First-principles data

r²SCAN gives HfZrO4 (P21/c) a depth of the in-gap state of the self-trapped hole of 1.62 eV, a stabilisation energy of the self-trapped hole relative to the delocalised hole of 0.38 eV and an O-centered hole polaron level depth of 1.62 eV.